r2SCAN meta-GGA gives Zr6RhAs2 [P-62m] a bare Drude plasma energy of 3.37 eV, a smallest principal value of unscreened ħω_p of 2.43 eV, a first (lowest) plasmon energy of 17.95 eV, a −ε′/ε″ (633 nm) of 0.05, an α$_{s}$ (opaque sample) of 42 % and a fraction of daylight transmitted by a 10-nm-thick film of 22 %.

r2SCAN meta-GGA predicts that Hf2Ir2Sn [P4/mbm] has a bare Drude plasma energy of 2.88 eV, a smallest principal value of unscreened ħω_p of 2.81 eV, a first (lowest) plasmon energy of 14.24 eV, a −ε′/ε″ (633 nm) of 0.02, an α$_{s}$ (opaque sample) of 42 % and a fraction of daylight transmitted by a 10-nm-thick film of 24 %.

r2SCAN meta-GGA predicts that Rh$_{2}$Sc$_{3}$Si$_{3}$ [Cmcm] has a bare Drude plasma energy of 2.37 eV, a smallest principal value of unscreened ħω_p of 1.84 eV, a first (lowest) plasmon energy of 17.52 eV, an α$_{s}$ (opaque sample) of 49 %, a fraction of daylight transmitted by a 10-nm-thick film of 30 % and a spectral width of the hyperbolic regime of 0.00 eV.

r2SCAN meta-GGA predicts that Ti2SiSb3 [P-4m2] has a bare Drude plasma energy of 2.92 eV, a smallest principal value of unscreened ħω_p of 1.52 eV, a first (lowest) plasmon energy of 17.39 eV, an α$_{s}$ (opaque sample) of 46 %, a fraction of daylight transmitted by a 10-nm-thick film of 13 % and a spectral width of the hyperbolic regime of 0.00 eV.